First-principles data

[r2SCAN+D3(BJ)-ATM] KLuRuH6 [F-43m]: unit cell volume = 366.9 Å³, number of atoms in the cell = 36, volume per atom = 10.19 Å³
[WC] PbAgF6 [P-1] (remark: doubtful: it relaxed to a cell whose proportions differ from the given one's by over 8%): unit cell volume (8 atoms) = 117.1 Å³, volume per atom = 14.64 Å³
[PET-OMat-S (machine-learned potential)] PbZnAg2S4 [I-4]: unit cell volume = 389.2 Å³, number of atoms in the cell = 16
[PBE] Cs2HgSe [Fm-3m]: unit cell volume (16 atoms) = 674.2 Å³, volume per atom = 42.14 Å³
[r2SCAN] CdSiO3 [R-3]: unit cell volume (hexagonal axes, Z = 6) = 312.3 Å³
[r2SCANh] CaCrO4 [I41/amd]: unit cell volume (24 atoms) = 324.7 Å³, volume per atom = 13.53 Å³
[r2SCAN+rVV10] half-Heusler HfIrBi [F-43m]: unit cell volume = 261.5 Å³, number of formula units Z = 4, volume per atom = 21.79 Å³
[optB88-vdW] Cs2TiBrCl5 [I4mm]: unit cell volume = 543.3 Å³, number of atoms in the cell = 18, volume per atom = 30.18 Å³
[PBE] Ga3Ni2 [P-3m1]: unit cell volume = 70.80 Å³, number of formula units Z = 1, volume per atom = 14.16 Å³
[PET-OMat-S (machine-learned potential)] Ga5AlN2As4 [P3m1]: unit cell volume (12 atoms) = 234.5 Å³
[r2SCAN] PuPtSrO6 [P-31c]: unit cell volume (18 atoms) = 270.0 Å³
[LDA] In2TeS [Ima2]: unit cell volume = 423.7 Å³, number of formula units Z = 4